DFT results

Task: estimate the GGA-PBEsol result for Sc2O3 (R-3c).
Answer: cell volume (hexagonal axes, Z = 6) 347.2 Å³